DFT results

## CoNi3Ag2 in P3m1
MACE-MPA-0 (machine-learned potential) results
remark: without LO-TO splitting
highest phonon wavenumber at q = 0 (without LO–TO splitting): 252 cm-1

## Fe13Si2 in P-1
DFT-r2SCAN results
silicon electric field gradient (Vzz): 0.68 ×10²¹ V/m²
quadrupole asymmetry parameter for silicon: 0.15

## cubic Ti7NbN8 in #225, Nb 3d level, reference: niobium, in space group 229
DFT-r2SCAN results
binding energy EB (EF = 0): 204.13 eV
core-level ΔEb: 1.83 eV
initial-state shift: 1.93 eV
final-state contribution to the CLS: -0.10 eV

## monoclinic Pd11In5 in #10
DFT-r2SCAN results
dNN(Pd–In): 2.69 Å
distance between nearest palladium atoms: 2.79 Å

## Si2Ta2O9–ML MoTe2 interface
dielectric-dependent PBE0 results
remark: a learned potential made the glass; this method failed its lab check
computed insulator band gap: 6.758 eV

## Ba2CaIn2P4 in C2/m
r2SCAN+rVV10 results
single-crystal elastic constant C44: 20.2 GPa
single-crystal elastic constant C55: 24.0 GPa
single-crystal elastic constant C66: 32.8 GPa
single-crystal elastic constant C15: -2.0 GPa
single-crystal elastic constant C25: -1.0 GPa
single-crystal elastic constant C35: 4.3 GPa

## CsPrS2 in P63/mmc
r2SCAN+rVV10 results
elastic shear modulus: 24.4 GPa
Young modulus: 61.6 GPa
negative ratio of transverse to axial strain: 0.26
density: 4.48 g/cc
modulus of hydrostatic compression: 43.0 GPa
universal elastic anisotropy index: 0.01

## monoclinic MgIrCl6 in #5
DFT-HSE06 results
computed min. direct gap: 0.92 eV

## cubic LaYRhZn in #216
DFT-r2SCAN results
bulk elastic modulus: 78 GPa

## Nb4Co2In5 in P2/m
DFT-r2SCAN results
mean Bader effective charge QB of Nb: 0.75 e
mean Bader effective charge QB of Co: -0.83 e
mean Bader effective charge QB of In: -0.27 e

## kyanite (Al2SiO5), interstitial Si (Si_i)
r2SCAN with HSE06 band edges results
(4+/2+) CTL above the VBM: 3.87 eV
(4+/2+) CTL below the CBM: 3.83 eV
(2+/0) CTL above the VBM: 5.10 eV
(2+/0) CTL below the CBM: 2.60 eV
(0/2-) CTL above the VBM: 6.24 eV
(0/2-) CTL below the CBM: 1.46 eV

## trigonal Y2PdPt3Al2 in #156
DFT-r2SCAN results
temperature coefficient of resistance (TCR) at 300 K: 0.36 % per K
resistivity ρ at T = 77 K: 3.3 uOhm cm
ρ_wire (8 nm, 300 K, best of three axes): 29 uOhm cm
current-weighted electron mean free path at 300 K: 8.3 nm
τ_Drude (300 K): 12 fs
electronic part of the thermal conductivity at 300 K derived from the electrical resistivity via the W–F law: 38 W m-1 K-1

## rhombohedral RbTl(SO4)2 in #155
DFT-r2SCAN results
electron effective mass m*: 1.90 m_0

## tetragonal Pt12Zn3Ge in #123
DFT-r2SCAN results
Re(ε) at 633 nm: -1.1
imaginary part of the relative permittivity at 633 nm: 44

## orthorhombic BaYGa3O7 in #35
DFT-r2SCAN results
mean Bader atomic volume of barium: 24.0 Å3
mean Bader atomic volume of yttrium: 13.3 Å3
mean Bader atomic volume of gallium: 8.9 Å3
mean Bader atomic volume of oxygen: 15.5 Å3

## VMoWSi3C6 in P3m1, 1 + 1 superlattice
DFT-r2SCAN results
density: 5.931 g/cc
average nearest-neighbor distance ⟨dNN⟩: 1.917 Å
lattice parameter a: 3.103 Å
unit-cell parameter c: 16.35 Å
mean interatomic distance between molybdenum and its 4 nearest neighbouring atoms: 2.042 Å
mean interatomic distance between tungsten and its 4 nearest neighbouring atoms: 2.052 Å

## monoclinic Ca2NbN3 in #15, vacancy on the N sublattice (VN), Wyckoff position 8f (0.14, 0.44, 0.06)
DFT-HSE06 results
remark: further charges may be stable
(3+/2+) CTL above the VBM: 0.51 eV
(3+/2+) CTL below the CBM: 1.54 eV
(2+/+) CTL above the VBM: 1.18 eV
(2+/+) CTL below the CBM: 0.87 eV

## orthorhombic La3OsO7 in #63
DFT-r2SCAN results
abs(m_spin) on Os (SOC): 1.27 μ_B

## KYMo2O8 in Pbcn
DFT-r2SCAN results
K/μ: 1.90
speed of sound (longitudinal): 3.85 km/s
sound velocity vT (shear mode): 2.14 km/s
Debye sound velocity vD: 2.39 km/s
Debye temperature: 285 K
κph,min: 0.73 W m-1 K-1

## rhombohedral Sc5Ti3N8 in #166
DFT-r2SCAN results
epitaxial strain on 4H-SiC(0001) at the optimal symmetry-conserving lattice match: 0.6 %
area of the smallest cell lattice-matched to 4H-SiC(0001) to within 2%: 33 Å²
lattice mismatch strain on 4H-SiC(0001) (best simple match that preserves symmetry): 0.6 %
misfit strain for the best simple match to 4H-SiC(0001): 0.6 %

## β-Ba3Ge4
DFT-r2SCAN results
mean Bader atomic volume of barium: 30.7 Å3
mean Bader atomic volume of germanium: 33.6 Å3

## TlBS2 in R-3c, (10-11) surface
r2SCAN+rVV10 results
VBM depth below vacuum: 5.3 eV

## monoclinic AgCuZnF6 in #15
r2SCAN+U results
zinc electric field gradient (Vzz): 1.99 ×10²¹ V/m²
quadrupole asymmetry parameter for zinc: 0.94
Zn quadrupolar coupling constant CQ (absolute value): 5.86 MHz
highest NQR transition frequency for Zn: 1.57 MHz

## Bi2MgPdO6 in P21/c, at 600 K
DFT-r2SCAN results
cutoff frequency for 50% of the phonon heat transport in 100 nm grains: 47 cm-1
cutoff frequency for 90% of the phonon heat transport in 100 nm grains: 237 cm-1